Computed values

K2Fe3SnF12 (#12)
functional: PBE+U
remark: another spin order may be lower
net magnetic moment: 4.00 μB per formula unit

HfTa8Pt8AuGa9 (#157)
functional: DFT-r2SCAN
total spin moment: 0.00 μB/formula unit

Sr3Ni2O6 (R-3c)
functional: r²SCAN+U
remark: the magnetic order is undecided
total magnetic moment: 2.00 μB/formula unit

PtCo4Ni3 (P3m1)
functional: r²SCAN+rVV10
remark: another spin order may be lower
total magnetic moment per formula unit: 9.84 μ_B

α-sodium manganese dioxide
functional: DFT-r2SCAN
magnetic moment per formula unit: 0.00 μB

HfB2O5 (#144)
functional: DFT-r2SCAN
magnetic moment: 0.00 μB/formula unit

BaCu3Ru4O12 (Im-3)
functional: vdW-DF-C09
magnetic moment per formula unit: 0.01 μB

Heusler Pd2TiAl
functional: DFT-r2SCAN
magnetic moment: 0.00 μB per formula unit

NaTl3Pu2Se6 (#12)
functional: r²SCAN+rVV10
net moment: 0.00 μB/formula unit

Na2BaSrAs2 (#129)
functional: r²SCAN+rVV10
total magnetic moment: 0.00 μB/formula unit

MnFe6Co5 (Cmmm)
functional: DFT-r2SCAN
total spin moment: 29.34 μB per formula unit

ScCo2Ge2 (#139)
functional: DFT-r2SCAN
remark: the magnetic order is undecided
magnetic moment: 0.00 μB per formula unit

FeBrCl2 (#74)
functional: r²SCAN+U+rVV10
net magnetic moment: 0.00 μB per formula unit

NpAl3 (#221)
functional: optPBE-vdW
total spin moment: 0.00 μB per formula unit

LaMn2Si2 (#139)
functional: BLYP
remark: other calculations of this phase find no net moment
magnetic moment per formula unit: 3.28 μB

NdPdBi2 (#129)
functional: r²SCAN+rVV10
remark: 4f moments left out
magnetic moment: 0.00 μB per formula unit

Fe2SiO4 (Pnma)
functional: r²SCAN0
remark: in its own antiferromagnetic order
total spin moment: 0.00 μB/formula unit

Co3NiTe4O4 (#107)
functional: DFT-PBEsol
remark: another spin order may be lower
total magnetic moment: 1.12 μB per formula unit

Tl2Zn3S4 (#115)
functional: r²SCAN+rVV10
total spin moment: 0.00 μB per formula unit

Li2Pd2Se (#224)
functional: DFT-r2SCAN
net magnetic moment: 0.00 μB/formula unit

Rb2UZrO6 (#123)
functional: DFT-r2SCAN
net magnetic moment: 0.00 μB/formula unit

Ca4Fe (#221)
functional: DFT-PBEsol
remark: another spin order may be lower
net moment: 1.84 μB/formula unit

Pt2Nb4N3 (#164)
functional: DFT-r2SCAN
net moment: 0.00 μB/formula unit

NaLiBa2Sb2 (#51)
functional: r²SCAN+rVV10
net moment: 0.00 μB/formula unit